DFT results

## Au2InGaO4 [Pmma]
DFT-PBEsol results
wavenumber of the lowest-lying optical phonon at the Brillouin zone centre (negative if imaginary): 39.62 cm⁻¹

## tetragonal In2Ni4Ti4SbP [I-4]
PET-OMat-S+D3(BJ) (machine-learned potential) results
wavenumber of the lowest-lying optical phonon at the Brillouin zone centre (negative if imaginary): 103.0 cm⁻¹